Calculated properties

PtPdTe3S (P3m1), sheet, 2 layers
functional: rVV10
cleavage energy: 0.92 J/m²

LaRh$_{2}$Ge$_{2}$ (No. 139)
functional: r2SCAN meta-GGA
mean Bader charge (La): 1.57 e
mean Bader charge (Rh): -0.64 e
mean Bader charge (Ge): -0.15 e

Sr$_{3}$Rh$_{6}$Bi$_{5}$ (No. 59)
functional: r2SCAN meta-GGA
mean Bader charge (Sr): 1.38 e
mean Bader charge (Rh): -0.63 e
mean Bader charge (Bi): -0.07 e

CsFe$_{2}$S$_{3}$ (No. 63)
functional: HSE06 hybrid DFT
computed least direct gap: 2.48 eV

Ba$_{2}$TiOF$_{6}$ (No. 9), sulfur atom occupying a fluorine lattice site, Wyck. 4a, frac. coords. 0.06 0.41 0.18
functional: r2SCAN with HSE06 band edges
remark: further charges may be stable
unpaired electrons (charge +3): 0.00
unpaired electrons (charge +2): 1
unpaired electrons (charge +1): 0.00
unpaired electrons (charge -1): 0.00

ZnGa$_{2}$Te$_{2}$Se$_{2}$ (No. 1), at T = 600 K
functional: r2SCAN+rVV10
lattice thermal conductivity (a): 2.8 W/(m K)
lattice thermal conductivity (b): 3.0 W/(m K)
lattice thermal conductivity (c): 3.5 W/(m K)

antiperovskite Mn$_{3}$IrN (No. 221)
functional: r2SCAN meta-GGA
log moment slope with log volume: 0.77
hydrostatic bulk modulus: 175 GPa

Al(111)/Mo$_{2}$N(001)
functional: r2SCAN+rVV10
remark: this method failed its lab check
work of separation: 2.81 J/m²
work of adhesion (at most twice the metal's surface energy): 2.06 J/m²
contact angle: 0 degrees

hexagonal indium manganite (No. 185)
functional: r2SCAN+U
gap slope with pressure: 7.7 meV/GPa
computed gap slope with log volume: -1.42 eV
computed least direct gap slope with log volume: -1.42 eV
log moment slope with log volume: 0.33
hydrostatic bulk modulus: 184 GPa

Sr$_{3}$ScRhO$_{6}$ (No. 167), inner-shell 3d5/2 electrons of Rh atoms
functional: HSE06 hybrid DFT
binding energy from the valence band top: 306.44 eV

Sc$_{3}$Si$_{2}$ (No. 127)
functional: r2SCAN meta-GGA
absorption of a small sphere in water (400 to 700 nm): 16 μm²/μm³
absorption of a small sphere in water (700 to 1350 nm): 6.1 μm²/μm³

V$_{3}$As$_{2}$ (No. 83)
functional: r2SCAN meta-GGA
states at the Fermi level: 0.43 per eV per atom

MgPb4S2Se3 (R3m)
functional: TASK
mean electron mass: 0.29 electron masses

ZrCoGe (No. 62), (112) slab
functional: r2SCAN meta-GGA
surface energy: 1.98 J/m²

HfTiIr2Zn2Ga2 (P-4m2)
functional: GGA-PBEsol
remark: without LO-TO splitting
top optical phonon: 281 cm⁻¹

C$_{6}$H$_{8}$F$_{5}$NS (No. 2)
functional: r2SCAN+rVV10
field gradient Vzz (N): 2.12 ×10²¹ V/m²
field gradient's asymmetry (N): 0.18
quadrupole coupling size (N): 1.05 MHz
highest NQR line (N): 0.833 MHz
field gradient Vzz (S): -14.7 ×10²¹ V/m²
field gradient's asymmetry (S): 0.14

Ag<sub>3</sub>CeBr<sub>8</sub> (R-3m)
functional: HSE06 hybrid DFT
sizes of the largest moments within atomic spheres (Br): 0.18 μB
sizes of the largest moments within atomic spheres (Ag): 0.12 μB

I-42d ZnSiAs2(100) on F-43m GaAs(100), fit 2
functional: r2SCAN+rVV10 with HSE06 band edges
remark: not checked against measurements
valence offset (film less substrate): -0.16 eV
conduction offset (film less substrate): 0.23 eV

HfTiCuAu (No. 99)
functional: r2SCAN meta-GGA
electrons per atom (filled shells, Hf 5d): 3.2
band centre from the Fermi level (filled shells, Hf 5d): -1.87 eV
electrons per atom (filled shells, Ti 3d): 2.9
band centre from the Fermi level (filled shells, Ti 3d): -1.49 eV
electrons per atom (filled shells, Cu 3d): 9.7
band centre from the Fermi level (filled shells, Cu 3d): -3.29 eV

rhombohedral barium metatitanate, copper atom occupying a barium lattice site
functional: HSE06 hybrid DFT
transition level above valence band (+1/0): 1.27 eV
transition level below conduction band (+1/0): 2.93 eV
transition level above valence band (0/-1): 2.61 eV
transition level below conduction band (0/-1): 1.59 eV

CdAlAsSe (No. 160), oxygen atom occupying an arsenic lattice site, in the growth limit that most favours this defect
functional: r2SCAN+rVV10 with HSE06 band edges
formation energy with Fermi level at valence band top (charge +1): 2.21 eV
formation energy with Fermi level at valence band top (charge 0): 3.43 eV
formation energy with Fermi level at valence band top (charge -1): 4.35 eV

crystalline Nb$_{3}$MoC$_{4}$–a-HfO$_{2}$ interface, with 4.5 O/nm² at the interface
functional: r2SCAN with HSE06 band edges
remark: a learned potential made the glass; doubtful
hole barrier: 3.765 eV

BaLa2MnS5 (I4/mcm), (101) surface, ending in S over BaMn, from the bulk band edges
functional: HSE06 hybrid DFT
surface ionization energy: 4.89 eV

cubic K(110)/trigonal Ge$_{2}$As$_{2}$Te$_{5}$(0001) interface
functional: r2SCAN+rVV10
remark: this method failed a lab check: work of separation
work of separation: 0.71 J/m²